BaZn2SnGe in I4mm; r²SCAN; absorption of a small sphere in water (400 to 700 nm): 12 μm²/μm³; absorption of a small sphere in water (700 to 1350 nm): 4.6 μm²/μm³
MgHfRuIr in F-43m; r²SCAN; absorption of a small sphere in water (400 to 700 nm): 16 μm²/μm³; absorption of a small sphere in water (700 to 1350 nm): 7.0 μm²/μm³